Computed values

HSE06 + spin-orbit coupling predicts that holes in HgGeSe in P3m1 has a thermopower at 900 K for a doping level of 1e+18 cm⁻³ of -46 μV K⁻¹, a thermopower at 900 K for a doping level of 1e+19 cm⁻³ of 8 μV K⁻¹, a thermopower at 900 K for a doping level of 1e+20 cm⁻³ of 165 μV K⁻¹ and a thermopower at 900 K for a doping level of 1e+21 cm⁻³ of 57 μV K⁻¹.

r2SCAN meta-GGA gives Sr$_{3}$Y$_{2}$Ge$_{3}$O$_{12}$ garnet a ratio of bulk to shear moduli (K/G) of 2.01, a speed of longitudinal sound waves of 6.13 km s⁻¹, a shear wave velocity of 3.36 km s⁻¹, a Debye sound velocity v$_{D}$ of 3.74 km s⁻¹, a θ$_{D}$ of 461 K and a κ$_{min}$ of 1.2 W/(m·K).

r2SCAN meta-GGA predicts that LaPdGa$_{2}$ in Cmmm has a modulus of elasticity in shear of 44.3 GPa, a Young's modulus of 114 GPa, a lateral contraction ratio ν of 0.29, a ρ of 7.48 g/cc, a bulk modulus B of 89.8 GPa and a universal anisotropy index A^U of 0.45.

r2SCAN meta-GGA gives Ba$_{4}$AlNbO$_{8}$ in Cmmm an n-type DOS effective mass of 3.3 m_0, an electron effective density of states (Nc) at room temperature of 1.5e+20 cm^-3, an energy of the next conduction band above the lowest one of 0.13 eV, an effective mass (holes) of 1.6 m_0, a density-of-states mass m$_{d}$* for holes of 3.2 m_0 and a valence band effective density of states N$_{v}$ at room temperature of 1.5e+20 cm^-3.

r2SCAN meta-GGA gives MgCoIn in Pmmm a distance between the nearest cobalt and indium atoms of 2.61 Å and a distance between the nearest magnesium and cobalt atoms of 2.70 Å.

r2SCAN meta-GGA predicts that LaPtGe2 in Cmcm has a mean interband ε″ (800–2500 nm) of 28.

r2SCAN meta-GGA gives Sr$_{3}$Ga$_{2}$O$_{6}$ in I4/mmm an average volume per atom of 13.6 Å^3/atom.

r2SCAN+rVV10 with HSE06 band edges predicts that F on Te's site in KNaTe in Pnma has an ε(+/0) − E$_{v}$ of 2.04 eV and an E$_{c}$ − ε(+/0) of 0.85 eV.

r2SCAN+rVV10 gives RbSbO$_{3}$ in P6$_{3}$22 a modulus of elasticity in shear of 36 GPa and a Young's modulus of 94 GPa.

r2SCAN and HSE06 predicts that Gd2Ge2O7 in P1 (remark: signs depend on the cell's orientation) has a piezoelectric stress constant (e$_{31}$) of -0.32 C/m², a piezoelectric stress constant (e$_{32}$) of 0.12 C/m², a piezoelectric stress constant (e$_{33}$) of -0.01 C/m², a piezoelectric stress constant (e$_{34}$) of 0.21 C/m², a piezoelectric stress constant (e$_{35}$) of -0.11 C/m² and a piezoelectric stress constant (e$_{36}$) of 0.12 C/m².

r2SCAN, against HSE06's band edges predicts that the point defect Sc$_{\mathrm{Ge}}$ in olivine magnesium orthogermanate has an acceptor transition level relative to the valence band maximum of 1.99 eV and a depth ΔE of the deepest defect level from the closer of E$_{c}$ and E$_{v}$ of 1.99 eV.

r2SCAN meta-GGA gives MnGaSe$_{3}$ in Pnma an electric field gradient V$_{zz}$ at Mn of 0.87 ×10²¹ V/m², an asymmetry parameter of the electric field gradient at Mn of 0.40, an absolute value of eQV_zz/h at the manganese nucleus of 6.96 MHz, a maximum manganese nuclear quadrupole resonance (NQR) frequency of 2.03 MHz, an electric field gradient V$_{zz}$ at Ga of -0.91 ×10²¹ V/m² and an asymmetry parameter of the electric field gradient at Ga of 0.46.